{"formula": "amorphous Ge30Ga15Se55", "xc": "r2SCAN+rVV10", "remark": "a learned potential made the glass; this method failed its lab check; its conductivities tend to be low", "Allen–Feldman thermal conductivity κAF at T = 100 K [W m⁻¹ K⁻¹]": 0.174, "Allen–Feldman thermal conductivity κAF at T = 150 K [W m⁻¹ K⁻¹]": 0.189, "Allen–Feldman thermal conductivity κAF at T = 200 K [W m⁻¹ K⁻¹]": 0.196, "Allen–Feldman thermal conductivity κAF at T = 250 K [W m⁻¹ K⁻¹]": 0.199, "Allen–Feldman thermal conductivity κAF at T = 400 K [W m⁻¹ K⁻¹]": 0.203, "Allen–Feldman thermal conductivity κAF at T = 500 K [W m⁻¹ K⁻¹]": 0.204}
{"formula": "amorphous Ta54Nb36Si10 oxide", "xc": "r2SCAN+rVV10", "remark": "a learned potential made the glass; this method failed its lab check; its conductivities tend to be low", "Allen–Feldman thermal conductivity κAF at T = 600 K [W m⁻¹ K⁻¹]": 0.779}
{"formula": "melt-quenched amorphous Ge–S (27 at.% Ge and 73 at.% S)", "xc": "r2SCAN+rVV10", "remark": "a learned potential made the glass; this method failed its lab check; its conductivities tend to be low", "Allen–Feldman thermal conductivity κAF at T = 600 K [W m⁻¹ K⁻¹]": 0.185}
{"formula": "amorphous Ge6S50Te44", "xc": "r2SCAN+rVV10", "remark": "a learned potential made the glass; this method failed its lab check; its conductivities tend to be low", "Allen–Feldman thermal conductivity κAF at T = 100 K [W m⁻¹ K⁻¹]": 0.128, "Allen–Feldman thermal conductivity κAF at T = 150 K [W m⁻¹ K⁻¹]": 0.135, "Allen–Feldman thermal conductivity κAF at T = 200 K [W m⁻¹ K⁻¹]": 0.137, "Allen–Feldman thermal conductivity κAF at T = 250 K [W m⁻¹ K⁻¹]": 0.139, "Allen–Feldman thermal conductivity κAF at T = 400 K [W m⁻¹ K⁻¹]": 0.140, "Allen–Feldman thermal conductivity κAF at T = 500 K [W m⁻¹ K⁻¹]": 0.141}
{"formula": "amorphous C56B44 at 2.501 g/cm³", "xc": "r2SCAN+rVV10", "remark": "a learned potential made the glass; this method failed its lab check; its conductivities tend to be low", "Allen–Feldman thermal conductivity κAF at T = 600 K [W m⁻¹ K⁻¹]": 2.65}
{"formula": "melt-quenched amorphous In–As–Te–Se (14 at.% In, 5 at.% As, 9 at.% Te and 72 at.% Se)", "xc": "r2SCAN+rVV10", "remark": "a learned potential made the glass; this method failed its lab check; its conductivities tend to be low", "Allen–Feldman thermal conductivity κAF at T = 100 K [W m⁻¹ K⁻¹]": 0.143, "Allen–Feldman thermal conductivity κAF at T = 150 K [W m⁻¹ K⁻¹]": 0.150, "Allen–Feldman thermal conductivity κAF at T = 200 K [W m⁻¹ K⁻¹]": 0.153, "Allen–Feldman thermal conductivity κAF at T = 250 K [W m⁻¹ K⁻¹]": 0.155, "Allen–Feldman thermal conductivity κAF at T = 400 K [W m⁻¹ K⁻¹]": 0.156, "Allen–Feldman thermal conductivity κAF at T = 500 K [W m⁻¹ K⁻¹]": 0.157}
{"formula": "amorphous Sb36Ge19Te28S17", "xc": "r2SCAN+rVV10", "remark": "a learned potential made the glass; this method failed its lab check; its conductivities tend to be low", "Allen–Feldman thermal conductivity κAF at T = 100 K [W m⁻¹ K⁻¹]": 0.136, "Allen–Feldman thermal conductivity κAF at T = 150 K [W m⁻¹ K⁻¹]": 0.143, "Allen–Feldman thermal conductivity κAF at T = 200 K [W m⁻¹ K⁻¹]": 0.145, "Allen–Feldman thermal conductivity κAF at T = 250 K [W m⁻¹ K⁻¹]": 0.147, "Allen–Feldman thermal conductivity κAF at T = 400 K [W m⁻¹ K⁻¹]": 0.148, "Allen–Feldman thermal conductivity κAF at T = 500 K [W m⁻¹ K⁻¹]": 0.148}
{"formula": "melt-quenched amorphous La-O-N (N/(N+O) = 0.21)", "xc": "r2SCAN+rVV10", "remark": "a learned potential made the glass; this method failed its lab check; its conductivities tend to be low", "Allen–Feldman thermal conductivity κAF at T = 100 K [W m⁻¹ K⁻¹]": 0.429, "Allen–Feldman thermal conductivity κAF at T = 150 K [W m⁻¹ K⁻¹]": 0.541, "Allen–Feldman thermal conductivity κAF at T = 200 K [W m⁻¹ K⁻¹]": 0.608, "Allen–Feldman thermal conductivity κAF at T = 250 K [W m⁻¹ K⁻¹]": 0.650, "Allen–Feldman thermal conductivity κAF at T = 400 K [W m⁻¹ K⁻¹]": 0.708, "Allen–Feldman thermal conductivity κAF at T = 500 K [W m⁻¹ K⁻¹]": 0.723}
{"formula": "amorphous Ta58Ge31Al11 oxide", "xc": "r2SCAN+rVV10", "remark": "a learned potential made the glass; this method failed its lab check; its conductivities tend to be low", "Allen–Feldman thermal conductivity κAF at T = 600 K [W m⁻¹ K⁻¹]": 0.756}
{"formula": "melt-quenched amorphous In-Sn-O (cation ratio In:Sn = 54:46)", "xc": "r2SCAN+rVV10", "remark": "a learned potential made the glass; this method failed its lab check; its conductivities tend to be low", "Allen–Feldman thermal conductivity κAF at T = 100 K [W m⁻¹ K⁻¹]": 0.444, "Allen–Feldman thermal conductivity κAF at T = 150 K [W m⁻¹ K⁻¹]": 0.586, "Allen–Feldman thermal conductivity κAF at T = 200 K [W m⁻¹ K⁻¹]": 0.685, "Allen–Feldman thermal conductivity κAF at T = 250 K [W m⁻¹ K⁻¹]": 0.754, "Allen–Feldman thermal conductivity κAF at T = 400 K [W m⁻¹ K⁻¹]": 0.860, "Allen–Feldman thermal conductivity κAF at T = 500 K [W m⁻¹ K⁻¹]": 0.892}
{"formula": "amorphous Sb17Ge5Se58Te20", "xc": "r2SCAN+rVV10", "remark": "a learned potential made the glass; this method failed its lab check; its conductivities tend to be low", "Allen–Feldman thermal conductivity κAF at T = 600 K [W m⁻¹ K⁻¹]": 0.148}
{"formula": "melt-quenched amorphous InHfSiOx (In:Hf:Si = 59:24:17)", "xc": "r2SCAN+rVV10", "remark": "a learned potential made the glass; this method failed its lab check; its conductivities tend to be low", "Allen–Feldman thermal conductivity κAF at T = 100 K [W m⁻¹ K⁻¹]": 0.391, "Allen–Feldman thermal conductivity κAF at T = 150 K [W m⁻¹ K⁻¹]": 0.508, "Allen–Feldman thermal conductivity κAF at T = 200 K [W m⁻¹ K⁻¹]": 0.590, "Allen–Feldman thermal conductivity κAF at T = 250 K [W m⁻¹ K⁻¹]": 0.647, "Allen–Feldman thermal conductivity κAF at T = 400 K [W m⁻¹ K⁻¹]": 0.737, "Allen–Feldman thermal conductivity κAF at T = 500 K [W m⁻¹ K⁻¹]": 0.765}
{"formula": "melt-quenched amorphous Si0.595N0.405:H (16 at.% H, 2.310 g/cm3)", "xc": "r2SCAN+rVV10", "remark": "a learned potential made the glass; this method failed its lab check; its conductivities tend to be low", "Allen–Feldman thermal conductivity κAF at T = 100 K [W m⁻¹ K⁻¹]": 0.363, "Allen–Feldman thermal conductivity κAF at T = 150 K [W m⁻¹ K⁻¹]": 0.528, "Allen–Feldman thermal conductivity κAF at T = 200 K [W m⁻¹ K⁻¹]": 0.641, "Allen–Feldman thermal conductivity κAF at T = 250 K [W m⁻¹ K⁻¹]": 0.720, "Allen–Feldman thermal conductivity κAF at T = 400 K [W m⁻¹ K⁻¹]": 0.849, "Allen–Feldman thermal conductivity κAF at T = 500 K [W m⁻¹ K⁻¹]": 0.891}
{"formula": "amorphous Si36H27B21N16 at 2.011 g/cm³", "xc": "r2SCAN+rVV10", "remark": "a learned potential made the glass; this method failed its lab check; its conductivities tend to be low", "Allen–Feldman thermal conductivity κAF at T = 100 K [W m⁻¹ K⁻¹]": 0.333, "Allen–Feldman thermal conductivity κAF at T = 150 K [W m⁻¹ K⁻¹]": 0.452, "Allen–Feldman thermal conductivity κAF at T = 200 K [W m⁻¹ K⁻¹]": 0.532, "Allen–Feldman thermal conductivity κAF at T = 250 K [W m⁻¹ K⁻¹]": 0.587, "Allen–Feldman thermal conductivity κAF at T = 400 K [W m⁻¹ K⁻¹]": 0.675, "Allen–Feldman thermal conductivity κAF at T = 500 K [W m⁻¹ K⁻¹]": 0.705}
{"formula": "melt-quenched amorphous zirconium tellurium oxide (Zr0.5Te0.5O2)", "xc": "r2SCAN+rVV10", "remark": "a learned potential made the glass; this method failed its lab check; its conductivities tend to be low", "Allen–Feldman thermal conductivity κAF at T = 600 K [W m⁻¹ K⁻¹]": 0.763}
{"formula": "melt-quenched amorphous Si-Mg-O-N (cation ratio Si:Mg = 63:37, N/(N+O) = 0.3)", "xc": "r2SCAN+rVV10", "remark": "a learned potential made the glass; this method failed its lab check; its conductivities tend to be low", "Allen–Feldman thermal conductivity κAF at T = 600 K [W m⁻¹ K⁻¹]": 1.35}
{"formula": "melt-quenched amorphous As–Se (23 at.% As and 77 at.% Se)", "xc": "r2SCAN+rVV10", "remark": "a learned potential made the glass; this method failed its lab check; its conductivities tend to be low", "Allen–Feldman thermal conductivity κAF at T = 100 K [W m⁻¹ K⁻¹]": 0.126, "Allen–Feldman thermal conductivity κAF at T = 150 K [W m⁻¹ K⁻¹]": 0.133, "Allen–Feldman thermal conductivity κAF at T = 200 K [W m⁻¹ K⁻¹]": 0.136, "Allen–Feldman thermal conductivity κAF at T = 250 K [W m⁻¹ K⁻¹]": 0.137, "Allen–Feldman thermal conductivity κAF at T = 400 K [W m⁻¹ K⁻¹]": 0.139, "Allen–Feldman thermal conductivity κAF at T = 500 K [W m⁻¹ K⁻¹]": 0.140}
{"formula": "melt-quenched amorphous Si-La-O-N (cation ratio Si:La = 78:22, N/(N+O) = 0.47)", "xc": "r2SCAN+rVV10", "remark": "a learned potential made the glass; this method failed its lab check; its conductivities tend to be low", "Allen–Feldman thermal conductivity κAF at T = 100 K [W m⁻¹ K⁻¹]": 0.343, "Allen–Feldman thermal conductivity κAF at T = 150 K [W m⁻¹ K⁻¹]": 0.511, "Allen–Feldman thermal conductivity κAF at T = 200 K [W m⁻¹ K⁻¹]": 0.638, "Allen–Feldman thermal conductivity κAF at T = 250 K [W m⁻¹ K⁻¹]": 0.734, "Allen–Feldman thermal conductivity κAF at T = 400 K [W m⁻¹ K⁻¹]": 0.905, "Allen–Feldman thermal conductivity κAF at T = 500 K [W m⁻¹ K⁻¹]": 0.965}
{"formula": "melt-quenched amorphous Ge–Sb–Se (24 at.% Ge, 37 at.% Sb and 39 at.% Se)", "xc": "r2SCAN+rVV10", "remark": "a learned potential made the glass; this method failed its lab check; its conductivities tend to be low", "Allen–Feldman thermal conductivity κAF at T = 100 K [W m⁻¹ K⁻¹]": 0.145, "Allen–Feldman thermal conductivity κAF at T = 150 K [W m⁻¹ K⁻¹]": 0.152, "Allen–Feldman thermal conductivity κAF at T = 200 K [W m⁻¹ K⁻¹]": 0.155, "Allen–Feldman thermal conductivity κAF at T = 250 K [W m⁻¹ K⁻¹]": 0.157, "Allen–Feldman thermal conductivity κAF at T = 400 K [W m⁻¹ K⁻¹]": 0.158, "Allen–Feldman thermal conductivity κAF at T = 500 K [W m⁻¹ K⁻¹]": 0.159}
{"formula": "melt-quenched amorphous TaLaAlOx (Ta:La:Al = 60:24:16)", "xc": "r2SCAN+rVV10", "remark": "a learned potential made the glass; this method failed its lab check; its conductivities tend to be low", "Allen–Feldman thermal conductivity κAF at T = 100 K [W m⁻¹ K⁻¹]": 0.360, "Allen–Feldman thermal conductivity κAF at T = 150 K [W m⁻¹ K⁻¹]": 0.486, "Allen–Feldman thermal conductivity κAF at T = 200 K [W m⁻¹ K⁻¹]": 0.580, "Allen–Feldman thermal conductivity κAF at T = 250 K [W m⁻¹ K⁻¹]": 0.649, "Allen–Feldman thermal conductivity κAF at T = 400 K [W m⁻¹ K⁻¹]": 0.767, "Allen–Feldman thermal conductivity κAF at T = 500 K [W m⁻¹ K⁻¹]": 0.805}
{"formula": "melt-quenched amorphous AlHfOx (Al:Hf = 60:40)", "xc": "r2SCAN+rVV10", "remark": "a learned potential made the glass; this method failed its lab check; its conductivities tend to be low", "Allen–Feldman thermal conductivity κAF at T = 600 K [W m⁻¹ K⁻¹]": 1.20}
{"formula": "melt-quenched amorphous Ga–Ge–Te (5 at.% Ga, 18 at.% Ge and 77 at.% Te)", "xc": "r2SCAN+rVV10", "remark": "a learned potential made the glass; this method failed its lab check; its conductivities tend to be low", "Allen–Feldman thermal conductivity κAF at T = 100 K [W m⁻¹ K⁻¹]": 0.122, "Allen–Feldman thermal conductivity κAF at T = 150 K [W m⁻¹ K⁻¹]": 0.126, "Allen–Feldman thermal conductivity κAF at T = 200 K [W m⁻¹ K⁻¹]": 0.127, "Allen–Feldman thermal conductivity κAF at T = 250 K [W m⁻¹ K⁻¹]": 0.128, "Allen–Feldman thermal conductivity κAF at T = 400 K [W m⁻¹ K⁻¹]": 0.129, "Allen–Feldman thermal conductivity κAF at T = 500 K [W m⁻¹ K⁻¹]": 0.129}
{"formula": "amorphous Zr64Y36 oxide", "xc": "r2SCAN+rVV10", "remark": "a learned potential made the glass; this method failed its lab check; its conductivities tend to be low", "Allen–Feldman thermal conductivity κAF at T = 100 K [W m⁻¹ K⁻¹]": 0.508, "Allen–Feldman thermal conductivity κAF at T = 150 K [W m⁻¹ K⁻¹]": 0.714, "Allen–Feldman thermal conductivity κAF at T = 200 K [W m⁻¹ K⁻¹]": 0.855, "Allen–Feldman thermal conductivity κAF at T = 250 K [W m⁻¹ K⁻¹]": 0.951, "Allen–Feldman thermal conductivity κAF at T = 400 K [W m⁻¹ K⁻¹]": 1.09, "Allen–Feldman thermal conductivity κAF at T = 500 K [W m⁻¹ K⁻¹]": 1.14}
{"formula": "melt-quenched amorphous Ge–Te–Se (26 at.% Ge, 24 at.% Te and 50 at.% Se)", "xc": "r2SCAN+rVV10", "remark": "a learned potential made the glass; this method failed its lab check; its conductivities tend to be low", "Allen–Feldman thermal conductivity κAF at T = 100 K [W m⁻¹ K⁻¹]": 0.121, "Allen–Feldman thermal conductivity κAF at T = 150 K [W m⁻¹ K⁻¹]": 0.128, "Allen–Feldman thermal conductivity κAF at T = 200 K [W m⁻¹ K⁻¹]": 0.131, "Allen–Feldman thermal conductivity κAF at T = 250 K [W m⁻¹ K⁻¹]": 0.132, "Allen–Feldman thermal conductivity κAF at T = 400 K [W m⁻¹ K⁻¹]": 0.134, "Allen–Feldman thermal conductivity κAF at T = 500 K [W m⁻¹ K⁻¹]": 0.134}